| Compound | Space group | Theory | Result |
|---|---|---|---|
| SrIr2Al4 | I4/mcm | r2SCAN meta-GGA | unit cell volume (28 atoms) 490.3 Å³ |
| rocksalt PaN | - | DFT (PBEsol) | unit cell volume (Z = 4) 118.1 Å³ |
| K2CdSnS4 | C2 | r2SCAN meta-GGA | cell volume V 458.6 Å³; number of atoms in the cell 16 |
| rocksalt TiC | Fm-3m | TM | unit-cell volume (Z = 4) 80.78 Å³ |
| Sr3ZnFe2O6 | P4/mmm | SevenNet-l3i5 (machine-learned potential) | volume of the conventional unit cell (12 atoms) 171.5 Å³ |
| Li(H2SeO3)(HSeO3) | Pc | AM05 | unit cell volume 268.8 Å³; number of atoms in the cell 24 |
| LiBa2CuH6 | Fm-3m | HSE06 hybrid DFT | volume of the unit cell 497.2 Å³; number of formula units Z 4 |
| La2NiInC | P4/mmm | HSE06 hybrid DFT | unit cell volume 112.8 Å³; number of formula units Z 1 |
| CsBF4 | F-43m | DFT-LDA | unit cell volume 399.6 Å³; number of atoms in the cell 24 |
| YTa3O9 | Pnma | r2SCAN meta-GGA | volume of the conventional unit cell 605.5 Å³; number of formula units Z 4 |
| ordered Al0.375Ga0.625N | I-4m2 | PET-MAD-S 1.6 (machine-learned potential) | unit cell volume (32 atoms) 352.7 Å³ |
| WMoCSi | P3m1 | DFT (PBEsol) | volume of the unit cell (Z = 1) 49.39 Å³ |
| cubic perovskite SrNbO3 | Pm-3m | MACE-MPA-0 (machine-learned potential) | unit cell volume (Z = 1) 67.86 Å³ |
| Sc3ZnC2 | P63/mmc | r2SCAN meta-GGA | unit cell volume (12 atoms) 190.3 Å³ |
| Cu2GaAlTe4 | I-4 | r2SCAN meta-GGA | cell volume V 437.8 Å³; number of formula units Z 2; volume per atom 27.36 Å³ |
| WRu2Cu | Fm-3m | r2SCAN+rVV10 | volume of the unit cell 218.1 Å³; number of atoms in the cell 16 |